{"formula": "SrCaSn", "sg": "P21/m", "xc": "r2SCAN shifted to the HSE06 gap", "theoretical energy difference ΔE (absorption onset minus band gap) [eV]": 0.03, "lowest photon energy with direct absorption coefficient α_dir ≥ 10 μm⁻¹ [eV]": 1.49, "direct absorption coefficient at 589 nm [per μm]": 61, "ideal solar conversion efficiency of a 0.5 micron thick PV cell without phonon-assisted absorption [%]": 22.5}
{"formula": "Al1 Au6 Ti2", "sg": "P4₂/mnm", "xc": "r2SCAN meta-GGA", "Im ε_inter at ħω = 3 eV": 19, "Im ε_inter at ħω = 5 eV": 11}
{"formula": "Sc2Ru4GaTl", "sg": "P4/mmm", "xc": "PET-MAD-S 1.6 (machine-learned potential)", "elastic stiffness c44 [GPa]": 62.60, "νH": 0.334, "polycrystalline P-wave velocity [km s⁻¹]": 4.976, "polycrystalline shear wave velocity [km s⁻¹]": 2.482, "Debye temperature derived from elastic moduli [K]": 330.5}
{"formula": "Cl6 Hg1 Pt1", "sg": "C2/m", "xc": "rVV10", "min. optical phonon freq. at Γ (imag. as negative) [cm⁻¹]": 43.78}
{"formula": "Pt3Hf4SnS16", "sg": "R-3m", "xc": "r2SCAN+rVV10", "theoretical electronic band gap [eV]": 1.2}
{"formula": "(110)-oriented Hf4 Mo1 Pd3 surface", "sg": "P4/mmm", "case": "slab thickness = 11.5 Å", "xc": "HSE12s", "vacuum work function [eV]": 4.0}
{"formula": "calcium ferrite-type magnesium aluminium oxide", "sg": "Pnma", "case": "at a temperature of 600 K", "xc": "r2SCAN meta-GGA", "ω at 50% κph accumulation [cm⁻¹]": 163, "ω at 90% κph accumulation [cm⁻¹]": 462}
{"formula": "Nb₃Ga/c-BN(001) stack", "xc": "r2SCAN meta-GGA", "interface energy E_int [J m⁻²]": 3.05}
{"formula": "Hf2 N2 O1", "sg": "P1", "xc": "r2SCAN meta-GGA", "electron polaron coupling constant α": 1.25, "electron polaron stabilization energy [meV]": 99, "conduction-band polaron mass [m_e]": 0.85, "valence-band Fröhlich constant": 3.16, "Eb (hole polaron) [meV]": 255}
{"formula": "Cu1 O2 Sr1", "sg": "Cmcm", "xc": "HSE06 hybrid DFT", "largest sphere-integrated Cu moment magnitude [μ_B]": 0.66}
{"formula": "Be2 F6 Mg1", "sg": "P3̄1m", "xc": "r2SCAN meta-GGA", "min. optical phonon freq. at Γ (imag. as negative) [cm⁻¹]": 143.0, "average electronic part of the relative permittivity": 2.114, "isotropically averaged refractive index n(λ → ∞)": 1.454, "optical birefringence (extraordinary minus ordinary)": -0.015}
{"formula": "Mo3 Nb6 Ru1", "sg": "P2₁/m", "xc": "r2SCAN+rVV10", "enthalpy of formation [eV per atom]": -0.2}
{"formula": "CaPO3", "sg": "P21/c", "xc": "r2SCAN meta-GGA", "remark": "without LO-TO splitting", "top zone-centre optical mode [cm⁻¹]": 1125}
{"formula": "CaSbTe2F", "sg": "P4/nmm", "xc": "DFT-LDA", "remark": "doubtful: it includes the strain energy of another functional's geometry", "enthalpy of formation [eV per atom]": -1.6}
{"formula": "Ca5 Ga6 O14", "sg": "Cmc2₁", "xc": "r2SCAN meta-GGA", "upper limit of the phonon spectrum [cm⁻¹]": 802, "highest LO phonon frequency at Γ [cm⁻¹]": 802, "arithmetic mean of the phonon frequencies [cm⁻¹]": 350, "Debye temp. (from avg. phonon frequency) [K]": 671, "maximum phonon gap [cm⁻¹]": 24, "phonon zero-point energy EZP [meV atom⁻¹]": 65.0}
{"formula": "Ti2Co2Pd", "sg": "P4/mbm", "case": "(101) surface, 5.3 Å film", "xc": "HSE06 hybrid DFT", "theoretical electronic band gap [eV]": 0.0}
{"formula": "Au1 S2 V1", "sg": "R3̄m", "xc": "r2SCAN meta-GGA", "modulus of rigidity [GPa]": 30.8, "E [GPa]": 81.5, "Poisson ratio (ν)": 0.32, "D_calc [g/cc]": 6.84, "K [GPa]": 57.3, "AU": 2.9}
{"formula": "Cu2 Hf1 Pt8", "sg": "C2/m", "xc": "r2SCAN meta-GGA", "occupation n_5d per Hf atom": 2.9, "occupied Hf 5d band center relative to the Fermi level [eV]": -3.94, "occupation n_5d per Pt atom": 9.0, "occupied Pt 5d band center relative to the Fermi level [eV]": -3.42, "occupation n_3d per Cu atom": 9.7, "occupied Cu 3d band center relative to the Fermi level [eV]": -2.40}
{"formula": "Y5Pb3", "sg": "P63/mcm", "xc": "r2SCAN meta-GGA", "remark": "metallic, and in good metals electrons carry most of the heat", "B/G": 1.42, "longitudinal speed of sound [km s⁻¹]": 4.01, "transverse speed of sound [km s⁻¹]": 2.42, "vm [km s⁻¹]": 2.68, "Debye characteristic temperature [K]": 258, "κ_min [W/(m K)]": 0.52}
{"formula": "Ni5GeO4(BO3)2", "sg": "Pmc21", "xc": "r2SCAN+U", "bulk elastic modulus [GPa]": 185}
{"formula": "O1 P1 Y1 Zn1", "sg": "R3̄m", "case": "point defect Hᵢ", "xc": "r2SCAN, against HSE06's band edges", "donor transition level below the conduction band minimum [eV]": 1.81, "acceptor level above the VBM [eV]": 0.23, "depth of the defect's deepest level from the nearer band edge [eV]": 0.23}
{"formula": "Ca3 O7 Sn2", "sg": "Cmc2₁", "xc": "r2SCAN meta-GGA", "avg. Bader vol. (Ca) [Å3]": 12.0, "avg. Bader vol. (Sn) [Å3]": 9.8, "avg. Bader vol. (O) [Å3]": 14.4}
{"formula": "Ge1 Nb1 Zr1", "sg": "I4/mmm", "xc": "r2SCAN meta-GGA", "remark": "metallic, and in good metals electrons carry most of the heat", "B/G": 2.25, "longitudinal speed of sound [km s⁻¹]": 5.63, "transverse speed of sound [km s⁻¹]": 2.98, "vm [km s⁻¹]": 3.33, "Debye characteristic temperature [K]": 374, "κ_min [W/(m K)]": 0.92}
{"formula": "CsBe4P3", "sg": "P4/mmm", "case": "+2% uniaxial strain along [100], other dimensions held", "xc": "r2SCAN meta-GGA", "theoretical electronic band gap [eV]": 1.0}